Simulation summary

## Cr (110) (Im-3m) on Ru2Si (010) (Pnma)
r2SCAN+rVV10 results
work of interfacial separation: 4.99 J/m²
shortest distance across the interface: 2.46 Å
interfacial contact potential: -0.30 eV